When CsRbPtP2 (Cmcm) (element: Rb) is calculated with r²SCAN+rVV10, harmonic, the 1D u_rms(Rb) at 298 K (r2SCAN+rVV10) is 0.165 angstrom.
When RbKPdP2 (Cmcm) (element: Rb) is calculated with r²SCAN+rVV10, harmonic, the 1D u_rms(Rb) at 298 K (r2SCAN+rVV10) is 0.166 angstrom.